I41md TaP(101) on Fm-3m SnF3(100) by r²SCAN+rVV10 (remark: this method failed a lab check: work of separation) => work of separation 1.10 J/m²
N-ended TaN (0001) (tungsten carbide type)/Os (0001) interface by r²SCAN+rVV10 => work of separation 3.87 J/m², work of adhesion (at most twice the metal's surface energy) 3.87 J/m², contact angle 86 degrees, spacing 1.59 Å
Si3N4 (10-10) [P31c]/InGaSb2 (100) [P-4m2] [zincblende (110)] by r²SCAN+rVV10 => work of separation 1.53 J/m², shortest distance across 1.86 Å, interface dipole -0.0165 eV
Y5Ge3 (0001) [P63/mcm]/Ge2Sb2Te5 (0001) [P-3m1] by r²SCAN+rVV10 (remark: this method failed a lab check: work of separation) => work of separation 2.37 J/m²
olivine-type Mg2SiO4 (100)/Mo (110) interface by r²SCAN+rVV10 (remark: this method failed a lab check: a work of adhesion's change between two substrates) => work of separation 1.12 J/m², work of adhesion (at most twice the metal's surface energy) 1.12 J/m², contact angle 132 degrees
RbN3 (100) [I4/mcm]/CaZn2P2 (10-11) [P-3m1] by r²SCAN+rVV10 => work of separation 0.463 J/m², shortest distance across 2.32 Å, interface dipole -1.57 eV
SrBi2Ta2O9 (100) [Cmc21]/CaMg2Bi2 (0001) [P-3m1] by r²SCAN+rVV10 => work of separation 1.37 J/m², shortest distance across 1.95 Å
P63/mmc CuScO2(10-10) on P-3m1 SnSe2(0001) by r²SCAN+rVV10 => work of separation 0.42 J/m², shortest distance across 3.05 Å, interface dipole -0.55 eV
Pt6Si5 (001) [P21/m]/PdCu3 (100) [Pm-3m] by r²SCAN+rVV10 => work of separation 3.54 J/m², shortest distance across 2.28 Å, contact potential 0.04 eV
Mo3Ge (100) [Pm-3n]/CaO (100) [Fm-3m] by r²SCAN+rVV10 (remark: this method failed a lab check: work of separation) => work of separation 1.63 J/m²
ZnGa2Te4 (100) [I-4]/NbRuSb (100) [F-43m] by r²SCAN+rVV10 => work of separation 1.25 J/m², shortest distance across 2.54 Å, interface dipole 1.60 eV
rhombohedral MoB2-type MoB2 (10−14)/Tl (0001) interface by r²SCAN+rVV10 => work of separation 1.57 J/m², work of adhesion (at most twice the metal's surface energy) 0.94 J/m², contact angle 0 degrees, spacing 2.38 Å
ZrB12 (110) [Fm-3m]/LaAlO3 (11-20) [R-3c] by r²SCAN+rVV10 (remark: this method failed a lab check: work of separation) => work of separation 2.19 J/m²
IrO2 (100) [P42/mnm]/BaZrO3 (100) [Pm-3m], coincidence cell 2 by r²SCAN+rVV10 (remark: this method failed a lab check: work of separation) => work of separation 1.34 J/m²
Pb(111) on AlF3(11−20) (rhombohedral trifluoride structure) by r²SCAN+rVV10 (remark: this method failed a lab check: a work of adhesion's change between two substrates) => work of separation 0.20 J/m², work of adhesion (at most twice the metal's surface energy) 0.20 J/m², contact angle 124 degrees
TaSi2 (0001) [P6422]/CaCd2Sb2 (0001) [P-3m1] by r²SCAN+rVV10 (remark: this method failed a lab check: work of separation) => work of separation 1.65 J/m²
bilayer NiSeO3 by r²SCAN+rVV10 (remark: this method failed a lab check: work of separation) => work of separation 0.349 J/m²
Y-ended aluminium diboride-type YB2 (0001)/Au (111) interface by r²SCAN+rVV10 (remark: this method failed its lab check) => work of separation 3.34 J/m², work of adhesion (at most twice the metal's surface energy) 2.45 J/m², contact angle 0 degrees
Fm-3m Ir(110) on Pm-3m VIr3(110), fit 2 by r²SCAN+rVV10 => work of separation 7.48 J/m², shortest distance across 2.67 Å, contact potential 0.814 eV
BaMoO3 (100) [Pm-3m]/KMgF3 (100) [Pm-3m] by r²SCAN+rVV10 (remark: this method failed a lab check: work of separation) => work of separation 1.88 J/m²
K (100) [Im-3m]/LiF (100) [Fm-3m] by r²SCAN+rVV10 (remark: this method failed a lab check: work of separation) => work of separation 0.108 J/m²
InGaSb2 (100) [P-4m2] [zincblende (110)]/CuInSe2 (101) [I-42d] by r²SCAN+rVV10 => work of separation 0.697 J/m², shortest distance across 2.66 Å, interface dipole -0.579 eV
Pm-3m NiAl(110) on P63/mcm Zr5Si3(10-10) by r²SCAN+rVV10 => work of separation 3.31 J/m², shortest distance across 2.63 Å, contact potential 1.25 eV
R-3c AlF3(0001) on P63/mmc MnTe(10-12) by r²SCAN+rVV10 => work of separation 0.59 J/m², shortest distance across 2.14 Å, interface dipole 2.11 eV
RhSi (110) [P213]/BP (110) [F-43m] by r²SCAN+rVV10 (remark: this method failed a lab check: work of separation) => work of separation 2.11 J/m²
Pa-3 PtAs2(100) on Fd-3m Si(100) by r²SCAN+rVV10 => work of separation 2.20 J/m², shortest distance across 2.33 Å, interface dipole 0.111 eV
Nb (110) [Im-3m]/Y2Si2O7 (110) [C2/m] by r²SCAN+rVV10 (remark: this method failed a lab check: work of separation) => work of separation 1.40 J/m²
RuB2 (001) [Pmmn]/GdTaO4 (11-1) [P2/c] by r²SCAN+rVV10 (remark: this method failed a lab check: work of separation) => work of separation 1.24 J/m²
Ba2PCl (0001) [R-3m]/SnO2 (100) [P42/mnm], coincidence cell 2 by r²SCAN+rVV10 => work of separation 0.833 J/m², shortest distance across 2.56 Å, interface dipole -2.00 eV
Xe (110) [Fm-3m]/ScPtSb (110) [F-43m] by r²SCAN+rVV10 => work of separation 0.233 J/m², shortest distance across 3.20 Å, interface dipole -1.07 eV
R-3m Y2C(0001) on Fd-3m Bi2Ir2O7(111) by r²SCAN+rVV10 => work of separation 5.03 J/m², shortest distance across 2.25 Å, contact potential -1.82 eV
rock salt-type CaO (110)/Ti (0001) interface by r²SCAN+rVV10 (remark: this method failed a lab check: a work of adhesion's change between two substrates) => work of separation 2.73 J/m², work of adhesion (at most twice the metal's surface energy) 2.73 J/m², contact angle 82 degrees